First-principles data

| crystal | space group | method | result |
|---|---|---|---|
| Gd₃Sn₇ | Cmmm | PBEsol | volume of the conventional unit cell 506.9 Å³; number of atoms in the cell 20 |
| Si₃P₄ | P6₃/m | PET-OMat-S (machine-learned potential) | unit cell volume (Z = 2) 304.9 Å³ |
| Sr₂HfNbO₆ | I4/m | SevenNet-0 (machine-learned potential) | unit cell volume (20 atoms) 274.9 Å³ |
| SrTiO₃ | Amm2 | CHGNet 0.3.0 (machine-learned potential) | cell volume (10 atoms) 123.5 Å³ |
| LiHfSe₂ | P-3m1 | rev-vdW-DF2 | unit cell volume (4 atoms) 79.13 Å³ |
| MnCoSb₄ | P2/m | PBEsol | cell volume V 121.2 Å³; number of formula units Z 1 |
| Mo | Im-3m | PBE | unit cell volume (2 atoms) 31.59 Å³; volume per atom 15.80 Å³ |
| InAl₂PSb₂ | Imm2 | PBEsol | volume of the conventional unit cell 331.2 Å³; number of formula units Z 2 |